Compound & Symmetry & System & Functional & Result \\
\hline
GaInCu$_{2}$Se$_{4}$(101) surface & I-4 & Cu-terminated, with Se beneath, from the bulk band edges & r²SCAN & CBM depth below vacuum 4.73 eV \\
Zn$_{2}$BeMgTe$_{4}$ & P3m1 & - & GGA-PBEsol & incompressibility 47 GPa \\
C12H18CdN10O10P2 & P-1 & - & HSE & calculated band gap E$_{g}$ 4.30 eV \\
AlZnNiCo & F-43m & - & r²SCAN & cobalt 3d occupation number per atom 8.0; DOS-weighted average of E − E$_{F}$ over occupied Co 3d states -1.92 eV; nickel 3d occupation number per atom 9.0; DOS-weighted average of E − E$_{F}$ over occupied Ni 3d states -2.08 eV; zinc 3d occupation number per atom 9.9; DOS-weighted average of E − E$_{F}$ over occupied Zn 3d states -7.44 eV \\